Task: estimate the HSE06 result for RuSe2Zr6 (P-62m).
Answer: unit cell volume (9 atoms) 177.2 Å³ and volume per atom 19.69 Å³

Q: What does r2SCAN+U+rVV10 give for F2SeW (P4/mbm)?
A: The cell volume is 153.0 Å³ and the number of formula units Z is 2.

Task: estimate the HSE06 result for Se5SnSr2 (P2_12_12).
Answer: conventional cell volume 1772 Å³ and number of atoms in the cell 64

Q: What does PBE give for Cs13Au4Bi3 (R3)?
A: The conventional cell volume (hexagonal axes) is 3821 Å³ and the number of atoms in the cell is 60.

Q: What does LDA give for Ru2Si2Y (I4/mmm)?
A: The unit cell volume is 159.4 Å³ and the number of atoms in the cell is 10.

Task: estimate the r2SCANh result for Bi2Ti2O7 (Ima2).
Answer: cell volume 568.9 Å³ and number of atoms in the cell 44

Q: What does r2SCAN give for MgBeSi2P4 (I-4)?
A: The unit cell volume (Z = 2) is 299.5 Å³ and the volume per atom is 18.72 Å³.

Task: estimate the r2SCAN result for MoNi2Ga (P4/mmm).
Answer: unit-cell volume 49.47 Å³ and number of atoms in the cell 4

Task: estimate the WC result for ordered MgHf0.5Zr0.5O3 (P4/mmm).
Answer: volume of the unit cell (10 atoms) 134.3 Å³

Task: estimate the CHGNet 0.3.0 (machine-learned potential) result for FeNiB2 (Pmn21).
Answer: volume of the conventional unit cell 64.15 Å³, number of formula units Z 2 and volume per atom 8.019 Å³

Q: What does r2SCAN give for Hf5Se4 (I4/m)?
A: The cell volume V is 381.4 Å³ and the number of formula units Z is 2.

Task: estimate the PBEsol result for AgAl4Ni3 (R3m).
Answer: cell volume (hexagonal axes, Z = 3) 332.0 Å³

Task: estimate the r2SCANh result for magnesium metaborate (C2/c).
Answer: unit cell volume 217.3 Å³ and number of atoms in the cell 28

Task: estimate the PET-MAD-S 1.6+D3(BJ) (machine-learned potential) result for Al4As4BSb (Imm2).
Answer: volume of the unit cell (Z = 2) 436.7 Å³

Task: estimate the r2SCAN result for Ir5PtTi6 (C2/m).
Answer: unit cell volume 358.8 Å³ and number of formula units Z 2

Task: estimate the PBEsol result for RuPt (P4/nmm).
Answer: volume of the unit cell (4 atoms) 56.67 Å³

Q: What does PET-MAD-S 1.6 (machine-learned potential) give for B2AsBi (R3m)?
A: The volume of the unit cell (hexagonal axes, 24 atoms) is 409.8 Å³.

Task: estimate the LDA result for BaNa2Nb2O7 (I4/mmm).
Answer: unit cell volume (Z = 2) 312.0 Å³

Q: What does r2SCAN+D4 give for AgScP2Se6 (P-31c)?
A: The unit cell volume is 490.2 Å³, the number of formula units Z is 2 and the volume per atom is 24.51 Å³.

Q: What does PBEsol give for Sr8Ir4CoPd3 (R3m)?
A: The unit cell volume (hexagonal axes, Z = 3) is 1519 Å³ and the volume per atom is 31.65 Å³.

Task: estimate the PET-OMat-S (machine-learned potential) result for AlTiZr2 (Fm-3m) (remark: not the ground state).
Answer: unit cell volume 318.6 Å³ and number of formula units Z 4

Q: What does SCAN give for wurtzite InSb (P63mc)?
A: The cell volume V is 138.6 Å³ and the number of atoms in the cell is 4.

Task: estimate the r2SCAN result for I3RbV (P6_3/mmc).
Answer: volume of the unit cell (10 atoms) 386.9 Å³

Q: What does LDA give for AlPt8 (I4/mmm)?
A: The unit cell volume is 263.2 Å³ and the number of atoms in the cell is 18.

Q: What does r2SCAN+rVV10 give for Cu2MoNi (P4mm)?
A: The volume of the conventional unit cell (Z = 1) is 48.33 Å³.

Task: estimate the PBE result for sodium tantalate (Cmcm).
Answer: unit cell volume 343.6 Å³ and number of atoms in the cell 20

Task: estimate the PBE result for indium(I) bromide (Cmcm).
Answer: cell volume V (8 atoms) 266.5 Å³ and volume per atom 33.32 Å³

Task: estimate the HSE06 result for Zr2ZnN (C2/m).
Answer: unit-cell volume (Z = 2) 129.1 Å³

Q: What does r2SCAN give for AsGa2In2N2Sb (C2)?
A: The unit cell volume is 315.2 Å³ and the number of formula units Z is 2.

Q: What does optB86b-vdW give for rock-salt SnSe (Fm-3m)?
A: The conventional cell volume is 217.2 Å³, the number of atoms in the cell is 8 and the volume per atom is 27.15 Å³.

Q: What does AM05 give for CuZn4 (I4/mmm)?
A: The unit-cell volume is 129.8 Å³ and the number of atoms in the cell is 10.

Q: What does HSE06+D3(BJ) give for YbOCl (R-3m)?
A: The unit cell volume (hexagonal axes) is 322.8 Å³ and the number of atoms in the cell is 18.